Simulation summary

With GGA-PBEsol, we obtain for the gallium aluminum arsenide Ga₂AlAs₃ (#44) (+4.5% biaxial strain in the (001) plane) a longest Al–neighbour distance in the first coordination sphere of 2.498 Å and an εzz (z normal to the (001) plane) of -4.557 %.
With GGA-PBE, we obtain for Ga₃Al₃AsP₅ (#1) (at 1.5 GPa) a longest Al–neighbour distance in the first coordination sphere of 2.443 Å and a volume change of -1.853 %.